Calculated properties

LiO8V3Zn2 (space group C2/c, monoclinic)
functional: r²SCAN+U
energy above hull: 15 meV/atom
density: 4.86 g/cm³

AgBaF6In (space group P312, trigonal)
functional: DFT (r2SCAN)
energy above hull: 64 meV/atom
cohesive energy: 4.28 eV/atom
density: 4.73 g/cm³

H2PoSr2 (space group I4/mmm, tetragonal)
functional: DFT (r2SCAN)
energy above hull: 0.0 meV/atom
cohesive energy: 3.19 eV/atom
density: 5.44 g/cm³
formation energy with spin-orbit coupling: -1.062 eV/atom

F6Li2Ru (space group P42/mnm, tetragonal)
functional: DFT (r2SCAN)
energy above hull: 0.0 meV/atom
cohesive energy: 4.21 eV/atom
density: 3.93 g/cm³

Sr2ZnRhO6 (space group Fm-3m)
functional: DFT (r2SCAN)
energy above hull: 0.0 meV/atom
cohesive energy: 4.65 eV/atom
density: 5.96 g/cm³

Ba2IrNbO6 (space group Fm-3m, cubic)
functional: DFT (r2SCAN)
energy above hull: 10 meV/atom
cohesive energy: 6.08 eV/atom
density: 8.16 g/cm³
formation energy with spin-orbit coupling: -2.626 eV/atom

K2InUBr6 (space group C2/m)
functional: r²SCAN+U
energy above hull: 60 meV/atom
density: 3.80 g/cm³

IrF6 (space group Pnma)
functional: r²SCAN+rVV10
energy above hull: 0.0 meV/atom
cohesive energy: 3.49 eV/atom
density: 5.50 g/cm³
formation energy with spin-orbit coupling: -1.659 eV/atom
experiment: formation enthalpy = -580 kJ/mol (orthorhombic); IrF6 (phase not stated): density = 4.82 g/cm³